Computed values

| formula | symmetry | system | functional | remark | result | lab value |
|---|---|---|---|---|---|---|
| orthorhombic Ta₄Nb₄MnFe | #65 | +1.6% [010] uniaxial strain | MACE-MPA-0 (machine-learned potential) | - | E(ε) − E(0) 2.816 meV atom⁻¹; σ (uniaxial, tension positive) 3.438 GPa | - |
| tetragonal KCrBrCl₂ | #123 | - | r2SCAN+U+rVV10 | - | Fermi-level density of states 0.16 per eV per atom | - |
| FrZnVP6O18 | P1 | - | r2SCAN+U | - | magnetization M 0.07 μB per atom | - |
| CuGeON | Pmc21 | - | r2SCAN shifted to the HSE06 gap | - | refractive index na at 589 nm 2.41; index of refraction for b-polarized light (589 nm) 2.11; refractive index n in the crystallographic c direction at λ = 589 nm 2.27 | - |
| rhombohedral Rb₂Cd(SeO₃)₂ | #166 | - | r2SCAN | - | modulus of rigidity (G) 22.5 GPa; Young's modulus 58.5 GPa; Poisson's coefficient ν 0.30; density 4.73 g/cm3; bulk modulus 47.3 GPa; A^U 0.89 | - |
| CsCl-type HoHg (110)/cubic PbS (110) junction | - | - | r2SCAN+rVV10 | - | shortest nearest-neighbour distance across the interface 2.62 Å | - |
| orthorhombic Ba₄RhSbO₈ | #65 | - | r2SCAN shifted to the HSE06 gap | - | computed energy difference ΔE (absorption onset minus band gap) 2.13 eV; threshold energy for direct absorption of 10 per micrometer 4.45 eV; 589 nm absorption coefficient due to k-conserving transitions 0.00 per μm; ideal PCE at 0.5 μm absorber thickness (direct transitions only) 2.4 % | - |
| ScAl3As4S16 | I-4 | - | PET-OMat-S (machine-learned potential) | doubtful: the cell is unstable against strain in DFT | bulk modulus B 16 GPa | - |
| hexagonal Dy₆CoTe₂ | #189 | - | r2SCAN+rVV10 | - | n(Dy 5d) per atom summed over filled states 2.2; mean energy of the filled dysprosium 5d states measured from the Fermi level -1.72 eV; n(Co 3d) per atom summed over filled states 7.9; mean energy of the filled cobalt 3d states measured from the Fermi level -1.80 eV; n(Te 5s) per atom summed over filled states 1.6; mean energy of the filled tellurium 5s states measured from the Fermi level -12.60 eV | - |
| zinc-blende BeS | F-43m | - | DD-r2SCANH | - | offset of the lowest direct gap above the band gap computed with DD-r²SCANH 2.80 eV | - |
| Ni2GeF8 | C2/m | - | r2SCAN+U and HSE06 | - | static dielectric constant ε0 5.5 | - |
| trigonal WMo₂Te₄Se₂ | #156 | - | r2SCAN+rVV10 | - | NN W–Se separation 2.56 Å; NN Mo–Te separation 2.70 Å | - |
| Ti4NiBi2 | I4/mcm | - | r2SCAN | - | logarithmic volume derivative of the magnetic moment 2.22; bulk modulus 87.6 GPa | - |
| CeS | Fm-3m | - | PET-OMat-S (machine-learned potential) | - | bulk modulus B 73 GPa | bulk modulus 82 GPa (powder, isothermal, static compression) |
| VWO4 | Cmmm | - | r2SCAN | - | magnetization M 0.37 μB per atom | - |
| Ga6P2AsSb3 | P3m1 | +2.4% uniaxial strain along [0001] | r2SCAN | without LO-TO splitting | top zone-centre optical mode 342 cm⁻¹ | - |
| trigonal PbAlIrO₆ | #163 | - | r2SCAN | - | computed E_gap with SO coupling 0.00 eV | - |
| Cs2KAlCl6 | Fm-3m | - | HSE06 | - | computed energy band gap 6.22 eV | - |
| tetragonal HfPt₄Zn₂In | #123 | - | r2SCAN | - | color coordinate L* 77; CIE a* -3; yellowness (b*) 2; CIELAB chroma C* 3 | - |
| tetragonal stannic selenide | #122 | - | r2SCAN and r2SCAN+rVV10 | - | highest LO frequency of the IR-active modes 253 cm⁻¹ | - |
| Ba2In2Bi2As | C2/m | - | r2SCAN+rVV10 | - | electric field gradient Vzz at As 19.9 ×10²¹ V/m²; As-site field-gradient asymmetry parameter 0.05; As quadrupolar coupling magnitude 150 MHz; highest nuclear quadrupole resonance frequency of arsenic 74.9 MHz | - |
| Sc3MnFe8 | R3m | - | r2SCAN | - | Mn magnetic moment 3.79 Bohr magnetons | - |
| tetragonal UZr₄N₅ | #87 | - | r2SCAN | - | average U Bader charge 1.94 e; average Zr Bader charge 1.91 e; average N Bader charge -1.91 e | - |
| wurtzite gallium mononitride | #186 | cadmium–iron complex (Cd_Ga–Fe_Ga) | HSE06 | - | total magnetic moment in charge state 0 4 Bohr magnetons; total magnetic moment in charge state -1 5 Bohr magnetons | - |